compound  symmetry  method  result
BaC8  Fddd  r2SCAN  Im ε_inter at ħω = 3 eV 1.3; Im ε_inter at ħω = 5 eV 2.9
LaMg14Al  Amm2  r2SCAN  Im ε_inter at ħω = 3 eV 4.5; Im ε_inter at ħω = 5 eV 1.4
Ti4Ni2P3  Amm2  r2SCAN  Im ε_inter at ħω = 0.5 eV 66; Im ε_inter at ħω = 0.75 eV 42; Im ε_inter at ħω = 1 eV 37; Im ε_inter at ħω = 1.25 eV 37; Im ε_inter at ħω = 1.5 eV 28; Im ε_inter at ħω = 2 eV 19
La4SnZn3  R-3m  r2SCAN  Im ε_inter at ħω = 0.5 eV 35; Im ε_inter at ħω = 0.75 eV 37; Im ε_inter at ħω = 1 eV 40; Im ε_inter at ħω = 1.25 eV 36; Im ε_inter at ħω = 1.5 eV 27; Im ε_inter at ħω = 2 eV 21
CoGa5Hf  P4/mmm  r2SCAN  Im ε_inter at ħω = 3 eV 25; Im ε_inter at ħω = 5 eV 12
B2 MgTm  Pm-3m  r2SCAN  Im ε_inter at ħω = 3 eV 12; Im ε_inter at ħω = 5 eV 3.9
PdPtAgAl  P4mm  r2SCAN  Im ε_inter at ħω = 0.5 eV 23; Im ε_inter at ħω = 0.75 eV 27; Im ε_inter at ħω = 1 eV 21; Im ε_inter at ħω = 1.25 eV 20; Im ε_inter at ħω = 1.5 eV 17; Im ε_inter at ħω = 2 eV 12
Ag4Ba2In3Zn  P-4m2  r2SCAN  Im ε_inter at ħω = 0.5 eV 57; Im ε_inter at ħω = 0.75 eV 41; Im ε_inter at ħω = 1 eV 34; Im ε_inter at ħω = 1.25 eV 31; Im ε_inter at ħω = 1.5 eV 26; Im ε_inter at ħω = 2 eV 14